r2SCAN+rVV10 predicts that orthorhombic Cu2SnTe3(101)/trigonal CaMg2Bi2(0001) has a shortest nearest-neighbor distance across the interface of 2.59 Å and an interfacial dipole energy of 0.777 eV.
r2SCAN+rVV10 predicts that cubic Nb3Sn(100)/tetragonal ZnP2(001) has a shortest nearest-neighbor distance across the interface of 2.51 Å and an interfacial dipole energy of -0.728 eV.